Simulation summary

crystal & space group & method & result \\
\hline
HfZr$_{2}$Se$_{6}$ & P$\bar{3}$1m & rVV10 & unit-cell volume (9 atoms) 233.5 Å³; volume per atom 25.94 Å³ \\
hexagonal Ce$_{3}$Al & - & r²SCAN0 & unit-cell volume 244.3 Å³; number of formula units Z 2; volume per atom 30.54 Å³ \\
Be$_{3}$Zn$_{3}$S$_{4}$Te$_{2}$ & P3m1 & PBEsol & unit-cell volume (Z = 1) 231.7 Å³ \\
orthorhombic H$_{2}$HgO$_{4}$Sn & Pmc2$_{1}$ & r2SCAN & unit-cell volume (16 atoms) 177.4 Å³; volume per atom 11.09 Å³ \\
CaZnGe & P4/nmm & PET-MAD-S 1.6 (machine-learned potential) & unit-cell volume 125.4 Å³; number of atoms in the cell 6; volume per atom 20.90 Å³ \\
In4BSb5 & Imm2 & r²SCAN+D4+SOC & unit-cell volume (Z = 2) 616.9 Å³ \\
Mg$_{2}$GeS$_{4}$ & P$\bar{3}$m1 & MACE-MPA-0 (machine-learned potential) & unit-cell volume 294.0 Å³; number of atoms in the cell 14 \\
Li$_{3}$AgGe$_{2}$O$_{6}$ & P2$_{1}$ & SevenNet-0 (machine-learned potential) & unit-cell volume 297.8 Å³; number of formula units Z 2; volume per atom 12.41 Å³ \\
CuBiH$_{4}$ & Cmmm & PBE & unit-cell volume 138.7 Å³; number of formula units Z 2 \\
Ti$_{3}$WNi$_{2}$Al$_{6}$ & P2/m & PET-OMat-S (machine-learned potential) & unit-cell volume (Z = 1) 176.5 Å³; volume per atom 14.71 Å³ \\
TaNbO4 & Cmmm & PBE & unit-cell volume (12 atoms) 144.0 Å³; volume per atom 12.00 Å³ \\
In$_{3}$AlN$_{4}$ & I$\bar{4}$2m & r2SCAN & unit-cell volume 225.6 Å³; number of formula units Z 2 \\
CoRhNi$_{4}$Al$_{8}$ & P2/m & PBEsol & unit-cell volume 183.7 Å³; number of formula units Z 1 \\
Zr$_{4}$Ni$_{4}$SnGe$_{3}$ & P$\bar{4}$3m & r²SCAN+rVV10 & unit-cell volume (12 atoms) 206.2 Å³ \\
In$_{3}$GaPAs$_{3}$ & P3m1 & PET-OMAD-S (machine-learned potential) & unit-cell volume 209.3 Å³; number of formula units Z 1 \\
Zr$_{3}$WSi$_{2}$ & Fmm2 & HSE06 & unit-cell volume (Z = 4) 423.0 Å³; volume per atom 17.63 Å³ \\
Pt2NiGe & P4/mmm & r2SCAN & unit-cell volume (Z = 1) 55.44 Å³; volume per atom 13.86 Å³ \\
BaBiTe$_{2}$F & C2/m & optB88-vdW & unit-cell volume (Z = 4) 667.7 Å³; volume per atom 33.38 Å³ \\
MnGaO$_{3}$ & Pmma & HSE06 & unit-cell volume (10 atoms) 111.3 Å³; volume per atom 11.13 Å³ \\
barium dicarbide & C2/c & PET-OMat-S (machine-learned potential) & unit-cell volume 286.3 Å³; number of formula units Z 4; volume per atom 23.86 Å³ \\
NaPbCoH$_{6}$ & F$\bar{4}$3m & SCAN & unit-cell volume (Z = 4) 369.8 Å³ \\
HfNbTe$_{4}$ & P2/m & r²SCAN+D3(BJ) & unit-cell volume 169.9 Å³; number of formula units Z 1 \\
Pb2TeCl2 & C2/m & rVV10 & unit-cell volume (10 atoms) 325.3 Å³; volume per atom 32.53 Å³ \\
Ba$_{3}$OSe$_{2}$ & P$\bar{3}$m1 & PBEsol & unit-cell volume (Z = 1) 178.2 Å³ \\